First-principles data

| Compound | Space group | System | Functional | Result |
|---|---|---|---|---|
| Au6AgSn5 | #6 | Mg-for-Ag substitution (MgAg), 1 out of 4 | SOGGA | density of states within about 0.4 eV of the Fermi level 0.369 states/eV per atom |
| scandium monogermanide | #63 | - | the RPA on formation and cohesion (on r2SCAN's orbitals) | formation energy by the RPA -0.83 eV per atom; cohesive energy by the RPA 4.73 eV per atom |
| RbInS2 | I4/mcm | - | PET-OMAD-S (machine-learned potential) | formation energy -0.9 eV/atom |
| Sc4ZrIn3 | #139 | - | r²SCAN | states at the Fermi level per eV per atom of its element (Sc 3d) 1.04; states at the Fermi level per eV per atom of its element (Zr 4d) 1.05; states at the Fermi level per eV per atom of its element (In 5s) 0.019; states at the Fermi level per eV per atom of its element (In 5p) 0.29 |
| Y2Mn2O5 | #58 | - | PET-OMat, harmonic, on a structure that the potential relaxed and DFT didn't | lowest optical phonon at Γ (negative if imaginary) by a learned potential 67 cm⁻¹; highest phonon at Γ without the LO shift by a learned potential 593 cm⁻¹; lowest phonon among the waves that double the cell (negative if imaginary) by a learned potential 40 cm⁻¹; most imaginary phonon (negative, or 0 if there is none) by a learned potential 0 cm⁻¹; top of the phonon spectrum by a learned potential 621 cm⁻¹; mean phonon frequency by a learned potential 285 cm⁻¹ |
| Pb3O(OH)2I2 | #12 | - | HSE06 | calculated least direct gap 3.42 eV; calculated band gap with spin-orbit coupling 2.86 eV; calculated least direct gap with spin-orbit coupling 3.06 eV |
| SrZn12 | #139 | - | r²SCAN | reflectance (450 nm) 76 %; reflectance (550 nm) 75 %; reflectance (633 nm) 74 %; reflectance (650 nm) 74 % |
| Fr2Cs2CuBr3 | #65 | - | r²SCAN | formation energy -1.4 eV/atom |
| dihydroxyaluminum sodium carbonate | #74 | - | r²SCAN | field gradient Vzz (C) 2.87 ×10²¹ V/m²; field gradient's asymmetry (C) 0.46 |
| Ta6FeSb2 | #189 | - | PBEsol+DMFT | largest lasting moment of a d shell in the paramagnet 0.134 μB; largest instantaneous moment of a d shell 1.735 μB; mass enhancement of the quasiparticles 1.051 |
| C6H10N4O6 | C2/c | - | r2SCAN+rVV10 | energy above hull 442 meV/atom; cohesive energy 4.38 eV/atom; density 1.61 g/cm³ |
| RuCo5Al6 | #65 | (010) facet, 18.1 Å thin film | HSE06 | density of states within about 0.2 eV of the Fermi level 0.225 states/eV per atom |